Simulation summary

compound, space group, case, theory, remark, result
alpha-Al2O3, -, complex formed by an O-site vacancy and Zn at the Al position, HSE06 hybrid DFT, -, E(+1/+2) - E_VBM 0.24 eV; E_CBM - E(+1/+2) 7.87 eV; E(0/+1) - E_VBM 3.80 eV; E_CBM - E(0/+1) 4.31 eV; E(-1/0) - E_VBM 3.97 eV; E_CBM - E(-1/0) 4.13 eV
Cu3N, No. 221, Zn at the Cu position, DD-RSH-CAM, -, E(0/+1) - E_VBM 1.26 eV; E_CBM - E(0/+1) 0.02 eV
HfS2, R-3m, interstitial H, HSE06 hybrid DFT, -, E(0/+1) - E_VBM 1.76 eV; E_CBM - E(0/+1) 0.02 eV; E(-1/0) - E_VBM 1.76 eV; E_CBM - E(-1/0) 0.02 eV
Rb2SrThS4, P2/m, Y on Th's site, r2SCAN+rVV10 with HSE06 band edges, -, E(-1/0) - E_VBM 0.87 eV; E_CBM - E(-1/0) 2.34 eV
Y(CN2)F, No. 11, "S at the N position, 2e Wyckoff site, (x, y, z) = (0.56, 0.25, 0.78)", r2SCAN with HSE06 band edges, -, E(0/+1) - E_VBM 2.79 eV; E_CBM - E(0/+1) 1.76 eV; E(-1/0) - E_VBM 3.01 eV; E_CBM - E(-1/0) 1.55 eV
Hf3O3N2, No. 8, "Mn at the Hf position, site at 0.05 0 0.68, multiplicity 2, Wyckoff letter a", HSE06 hybrid DFT, -, E(-2/-1) - E_VBM 2.39 eV; E_CBM - E(-2/-1) 2.04 eV
Al2Ge2O7, C2/c, interstitial O, r2SCAN with HSE06 band edges, -, E(0/+1) - E_VBM 2.41 eV; E_CBM - E(0/+1) 3.21 eV; E(-1/0) - E_VBM 2.67 eV; E_CBM - E(-1/0) 2.96 eV
RbBe2P3O10, No. 15, native Rb interstitial, HSE06 hybrid DFT, further charges may be stable, E(0/+1) - E_VBM 6.14 eV; E_CBM - E(0/+1) 1.46 eV
SrCaTeSe, No. 160, N at the Se position, r2SCAN+rVV10 with HSE06 band edges, further charges may be stable, E(-1/0) - E_VBM 0.70 eV; E_CBM - E(-1/0) 1.71 eV
Ga4Sb3As, No. 215, Sb-on-Ga antisite, HSE06 hybrid DFT, further charges may be stable, E(+1/+2) - E_VBM 0.34 eV; E_CBM - E(+1/+2) 0.12 eV
Na4GeO4, No. 2, interstitial H atom, DD-RSH-CAM, -, E(-1/+1) - E_VBM 5.70 eV; E_CBM - E(-1/+1) 1.68 eV
SiSe2, P21/c, interstitial Se, HSE06 hybrid DFT, -, E(0/+1) - E_VBM 0.36 eV; E_CBM - E(0/+1) 2.89 eV; E(-2/0) - E_VBM 3.01 eV; E_CBM - E(-2/0) 0.23 eV
BiCuOSe, No. 129, Bi-site vacancy, r2SCAN with HSE06 band edges, -, E(-1/0) - E_VBM 0.00 eV; E_CBM - E(-1/0) 1.13 eV; E(-2/-1) - E_VBM 0.00 eV; E_CBM - E(-2/-1) 1.13 eV; E(-3/-2) - E_VBM 0.01 eV; E_CBM - E(-3/-2) 1.12 eV
Al4Sb3As, No. 215, Sb-site vacancy, HSE06 hybrid DFT, -, E(+1/+3) - E_VBM 0.12 eV; E(-1/+1) - E_VBM 0.71 eV; E_CBM - E(-1/+1) 0.73 eV
SbP5O14, No. 62, "C at the O position, Wyckoff position 8d at (0.12, 0.5, 0.68)", r2SCAN with HSE06 band edges, -, E(+1/+2) - E_VBM 1.41 eV; E_CBM - E(+1/+2) 4.92 eV; E(-2/-1) - E_VBM 3.39 eV; E_CBM - E(-2/-1) 2.93 eV
ilmenite-type CaSnO3, -, native Sn interstitial, DD-RSH-CAM, further charges may be stable, E(+2/+4) - E_VBM 4.12 eV; E_CBM - E(+2/+4) 2.20 eV; E(0/+2) - E_VBM 4.84 eV; E_CBM - E(0/+2) 1.48 eV
Cd3(AsO4)2, No. 14, "C at the O position, 4e Wyckoff site, (x, y, z) = (0.12, 0.56, 0.11)", HSE06 hybrid DFT, further charges may be stable, E(+2/+4) - E_VBM 1.93 eV; E_CBM - E(+2/+4) 1.58 eV; E(+1/+2) - E_VBM 2.90 eV; E_CBM - E(+1/+2) 0.60 eV; E(0/+1) - E_VBM 3.06 eV; E_CBM - E(0/+1) 0.45 eV
AcCl3, No. 176, Cl-site vacancy, HSE06 hybrid DFT, -, E(0/+1) - E_VBM 4.90 eV; E_CBM - E(0/+1) 1.47 eV; E(-1/0) - E_VBM 5.77 eV; E_CBM - E(-1/0) 0.60 eV
anticotunnite Li2O, -, "Zn at the Li position, Wyck. 4c, x/a = 0.14, y/b = 0.25, z/c = 0.58", r2SCAN with HSE06 band edges, -, E(-1/+1) - E_VBM 5.10 eV; E_CBM - E(-1/+1) 2.39 eV; E(-2/-1) - E_VBM 5.82 eV; E_CBM - E(-2/-1) 1.67 eV; E(-3/-2) - E_VBM 6.17 eV; E_CBM - E(-3/-2) 1.32 eV
BaCa2MgSi2O8, P-3, Ca vacancy, r2SCAN with HSE06 band edges, -, E(0/+2) - E_VBM 0.34 eV; E_CBM - E(0/+2) 6.60 eV; E(-2/-1) - E_VBM 2.00 eV; E_CBM - E(-2/-1) 4.93 eV
orthorhombic Ru2Si3, -, "As at the Si position, Wyckoff position 8d at (0.13, 0.4, 0.4)", HSE06 hybrid DFT, further charges may be stable, E(0/+1) - E_VBM 1.09 eV; E_CBM - E(0/+1) 0.00 eV
zircon-type HfSiO4, -, complex formed by a Hf-site vacancy and Ti at the Hf position, r2SCAN meta-GGA, the host may rearrange around Ti_Hf–v_Hf(+2); the host may rearrange around Ti_Hf–v_Hf(+1), E(+1/+2) - E_VBM -0.01 eV
Nb2NiRuSn2, No. 122, interstitial H atom, r2SCAN with HSE06 band edges, -, E(0/+1) - E_VBM 0.56 eV; E_CBM - E(0/+1) 0.01 eV
Cd2BeO3, Cmc21, interstitial H, r2SCAN with HSE06 band edges, -, E(0/+1) - E_VBM 2.12 eV; E_CBM - E(0/+1) 0.03 eV